We ran r2SCAN with spin–orbit coupling on electron transport in AgInTeS (space group Cc, #9) (remark: The undoped crystal's own electrons and holes change the coefficient by 10 μV/K or more up to 10¹⁸ per cm³ at 900 K, and the second set's often at heavier doping and lower temperature too. Those values hang on the gap, and on giving electrons and holes the same relaxation time. r2SCAN usually makes a gap too narrow. HSE06 gives these bands a gap of 1.09 eV) and found that its Seebeck coefficient at 600 K (doping 1e+18 per cm³) is -301 μV/K, its Seebeck coefficient at 600 K (doping 1e+19 per cm³) is -132 μV/K and its Seebeck coefficient at 600 K (doping 1e+20 per cm³) is -45 μV/K.

We ran r2SCAN on V9Fe3Ga4 (space group P-43m, #215) and found that its volume is 13.2 Å³/atom.

We ran WC on SnGeSe4 (space group C2, #5) and found that its energy of mixing from GeSe2 and SnSe2 in the I-42d structure is -2.168 meV/atom.

We ran r2SCAN+rVV10 on Cs2Mn3Se4 (space group Ibam, #72) (temperature: 300 K) and found that its cubic forces at classical thermal displacements percent of harmonic is 24, its four phonon percent of heat carrying phonons scattering is 14 and its tunnelling percent of conductivity is 8.

When BaPb2MnCl8 (space group P2/m) is calculated with r2SCAN+U+rVV10, the electron density of states mass is 1.3 m_e, the effective density of conduction states at 300 K is 3.8e+19 per cm³, the distance to the next conduction band of its spin is 0.29 eV, the hole mass is 1.9 m_e, the hole density of states mass is 2.2 m_e and the effective density of valence states at 300 K is 8e+19 per cm³.

When FrHgPuSe3 (space group Cmcm, #63) is calculated with HSE06, the computed band gap is 1.73 eV.

We ran r2SCAN on Ba2In4Sn3Ge (space group P-4m2, #115) and found that its mean Bader basin volume (Ba) is 30.4 Å³, its mean Bader basin volume (In) is 28.2 Å³, its mean Bader basin volume (Sn) is 34.1 Å³ and its mean Bader basin volume (Ge) is 30.1 Å³.

We ran PBEsol on the (100) YTe2 surface (space group P4/nmm, #129) (t_film = 19.7 Å) (remark: doubtful) and found that its density of states within about 0.2 eV of the Fermi level is 0.240 states/eV per atom.